Calculated properties

[r2SCAN meta-GGA] Ta-Pt-Cu compound Ta₂PtCu₃ in R3̄m: unit cell volume (hexagonal axes) = 254.6 Å³, number of formula units Z = 3, volume per atom = 14.14 Å³
[BLYP] rubidium nickel hydride Rb₃NiH₆ in Fm3̄m: unit cell volume (40 atoms) = 707.2 Å³
[r2SCAN+rVV10] Sn₂S₂SeTe in Pm: cell volume = 157.8 Å³, number of formula units Z = 1
[r2SCAN+U] magnesium chromium fluoride MgCrF₆ in R3̄: volume of the conventional unit cell (hexagonal axes, Z = 3) = 288.0 Å³
[DFT (PBE)] ordered Sn₀.₁Ge₀.₂Si₀.₇ in R3m: unit cell volume (hexagonal axes) = 672.3 Å³, number of atoms in the cell = 30, volume per atom = 22.41 Å³
[r2SCAN meta-GGA] CsMoP₂S₇ in C2: unit cell volume (Z = 2) = 591.1 Å³
[r2SCAN meta-GGA] GeMoO4 in I41/a: volume of the conventional unit cell = 301.2 Å³, number of formula units Z = 4
[r2SCAN meta-GGA] palladium indium phosphide Pd₅InP in P4/mmm: unit cell volume (7 atoms) = 108.5 Å³